r²SCAN+rVV10 run on AgIn2PSe2 in I-4m2 finished: upper limit of the phonon spectrum = 331 cm-1, highest zone-centre LO frequency = 329 cm-1
r²SCAN+rVV10 run on hexagonal AlSe (aluminum monoselenide) in P63mc finished: upper limit of the phonon spectrum = 461 cm-1, mean phonon frequency = 218 cm-1, equivalent Debye temperature for the first phonon frequency moment = 418 K, maximum phonon gap = 87 cm-1, ZPE = 40.5 meV atom⁻¹, c_v at 298 K = 0.420 J/(g K)